Simulation summary

Q: What does derived from diffusion Monte Carlo on cohesion (with LDA's fixed nodes) and from the RPA on formation and cohesion (on r2SCAN's orbitals) give for Mg3Se2S (Cc)?
A: The RPA underestimate of E_coh is 0.18 eV per atom.

Q: What does derived from diffusion Monte Carlo on cohesion (with LDA's fixed nodes) and from the RPA on formation and cohesion (on r2SCAN's orbitals) give for Ba3As2P (P-62m)?
A: The RPA underestimate of E_coh is 0.08 eV per atom.